First-principles data

Th(BH4)4 (I422) by r²SCAN+rVV10 → conventional cell volume 303.7 Å³, number of formula units Z 2
cubic GaSb by r2SCAN meta-GGA → conventional cell volume 229.9 Å³, number of formula units Z 4
Cu6BiSbSe8 (Amm2) by r2SCAN meta-GGA → cell volume (Z = 2) 740.8 Å³
CuPO3 (Pnma) by r²SCAN+rVV10 → volume of the conventional unit cell 261.0 Å³, number of formula units Z 4, volume per atom 13.05 Å³
YbPuGe2O7 (C2) by r2SCAN meta-GGA → unit cell volume 315.5 Å³, number of formula units Z 2
CdHgZn3Se5 (Imm2) by DFT (PBEsol) → unit cell volume 493.0 Å³, number of formula units Z 2, volume per atom 24.65 Å³
Ir2PdGa3 (P4/mmm) by PET-OMat-S (machine-learned potential) → unit cell volume (Z = 1) 87.58 Å³
ZrWTi2O8 (Pmmm) by DFT (PBE) → cell volume V (12 atoms) 139.0 Å³, volume per atom 11.58 Å³
YCo5 (P6/mmm) by MACE-MPA-0 (machine-learned potential) → unit cell volume 82.99 Å³, number of atoms in the cell 6, volume per atom 13.83 Å³
AgHg2InSe2S2 (Fmm2) by HSE06 hybrid DFT → cell volume 867.0 Å³, number of atoms in the cell 32
K2Na3F5 (I4/mmm) by DFT (PBEsol) → cell volume V (20 atoms) 305.6 Å³
TaSiN3 (P2_1/c) by r2SCAN meta-GGA → volume of the conventional unit cell 940.8 Å³, number of formula units Z 16